DFT results

Zn2TeS in Cm | derived from AMSET without the carriers' screening of phonons (r2SCAN's bands fitted to HSE06's, with spin-orbit coupling), and from the phonons' Boltzmann equation (r2SCAN+rVV10) | peak figure of merit with electrons at 600 K for the lattice scaled from 300 K: 0.054
hexagonal ZrAt2 in P6_3/mmc, No. 194, temperature: 300 | derived from AMSET without the carriers' screening of phonons (r2SCAN's bands fitted to HSE06's, with spin-orbit coupling), and from the phonons' Boltzmann equation (r2SCAN+D4) | peak figure of merit with electrons at 600 K for the lattice scaled from 300 K: 1.20